DFT results

MS2 run on Au in Fm-3m, at 6 GPa finished: average DOS within approximately ±0.2 eV of the Fermi level = 0.275 states/eV per atom, average v_F = 13.66 10⁵ m/s